Compound & Space group & Method & Result \\
\hline
tetragonal KBiPb2O6 (potassium bismuth lead oxide) & I-42m & GGA-PBEsol & conventional cell volume 294.8 Å³; number of formula units Z 2 \\
YGe3 & R-3m & r²SCAN & volume of the unit cell (hexagonal axes, Z = 6) 534.0 Å³; volume per atom 22.25 Å³ \\
tetragonal Zn3As2 (zinc arsenide) & P-4m2 & HSE06 & volume of the conventional unit cell 410.8 Å³; number of formula units Z 4; volume per atom 20.54 Å³ \\
MnGeTe2 & P4/mmm & r2SCAN+rVV10 & conventional cell volume (4 atoms) 100.7 Å³ \\